DFT results

HSE06 hybrid DFT run on LiZr2N3 (P-3m1) finished: formation energy = -1.55 eV/atom
r2SCAN meta-GGA run on Sr3Zn3Si (C2/m) finished: formation energy = -0.29 eV/atom
r2SCAN meta-GGA run on Ca3La3Ge4 (Amm2) finished: formation energy = -0.84 eV/atom
r²SCAN+rVV10 run on ordered Cd0.2Zn0.8Se (I-4m2) finished: formation energy = -0.80 eV/atom
r²SCAN+rVV10 run on Cs2CdZnP2 (Ibam) finished: formation energy = -0.50 eV/atom
GGA-PBEsol run on Au2AgCu (Cmmm) finished: formation energy = -0.01 eV/atom
r²SCAN+rVV10 run on TiWS4 (P3m1), ISPIN = 1 finished: formation energy = -1.18 eV/atom
AM05 run on Pt3Ni2CuAl6 (Cmmm) (remark: doubtful: it includes the strain energy of another functional's geometry) finished: formation energy = -0.71 eV/atom
r²SCAN+D4 run on rock salt calcium monoselenide (Fm-3m) finished: formation energy = -2.32 eV/atom [experiment: formation enthalpy -368.2 kJ/mol (single crystal, 298 K)]
LAK run on Zr2PdNi3In2 (P-4m2) (remark: doubtful: it includes the strain energy of another functional's geometry) finished: formation energy = -0.38 eV/atom
r2SCAN meta-GGA run on Ag4Zn2In (P1) finished: formation energy = -0.02 eV/atom
r2SCAN meta-GGA run on BaZnSnSe4 (P4/nbm) finished: formation energy = -1.15 eV/atom
r2SCAN meta-GGA run on Ce2H4S (R-3m) finished: formation energy = -1.14 eV/atom
r2SCAN meta-GGA run on Dy3WO6(BO3) (P63) finished: formation energy = -3.36 eV/atom
GGA-PBEsol run on ScCo2Zn (Cmcm) finished: formation energy = -0.21 eV/atom
r2SCAN meta-GGA run on Sc3RhGa3Ge2 (P-62m) finished: formation energy = -0.85 eV/atom
GGA-PBEsol run on K2Na2SiO4 (C2/m) finished: formation energy = -1.61 eV/atom
r2SCAN meta-GGA run on BaMg2Te3 (Cmcm) finished: formation energy = -1.35 eV/atom
PET-OMAD-S+D3(BJ) (machine-learned potential) run on Al6Se5S (P3m1) finished: formation energy = -0.64 eV/atom
r2SCAN meta-GGA run on ordered Hf3In0.8Al0.2 (P4/mmm) finished: formation energy = -0.20 eV/atom
SevenNet-l3i5 (machine-learned potential) run on MnCo3Te2Se2 (Cmm2) finished: formation energy = -0.17 eV/atom
r2SCAN meta-GGA run on MnTiVSe2S2 (Cm) finished: formation energy = -1.26 eV/atom
r2SCAN meta-GGA run on K2FeIO6 (Fm-3m) finished: formation energy = -1.20 eV/atom
r2SCAN meta-GGA run on MgRh2Al10 (Cmcm) finished: formation energy = -0.42 eV/atom